Computed values

Task: estimate the r2SCAN shifted to the HSE06 gap + SOC result for NaAg2Bi3S6 (C2/m).
Answer: calculated absorption onset energy minus bandgap 0.60 eV, absorption threshold for vertical transitions at α = 10 μm⁻¹ 1.82 eV, α_direct at λ = 589 nm 29 per μm and ideal solar conversion efficiency of a 0.5 micron thick PV cell without phonon-assisted absorption 16.1 %

Task: estimate the r2SCAN shifted to the HSE06 gap + SOC result for Tl4BrCl3 (Pmmm).
Answer: calculated absorption onset energy minus bandgap 0.58 eV, absorption threshold for vertical transitions at α = 10 μm⁻¹ 3.61 eV, α_direct at λ = 589 nm 0.012 per μm and ideal solar conversion efficiency of a 0.5 micron thick PV cell without phonon-assisted absorption 10.7 %